[r2SCAN] SrCl2·H2O (space group #62): volume of the unit cell (24 atoms) = 401.0 Å³, volume per atom = 16.71 Å³